Compound, Symmetry, Method, Remark, Result
C12H13NO3S, P21, r²SCAN+rVV10, -, magnitude of e²qQ/h at the S site 29.9 MHz; highest-frequency S NQR line 17.3 MHz
trigonal RbDyGeBr6, P312, HSE06, 4f levels left out, computed minimum direct energy gap 4.35 eV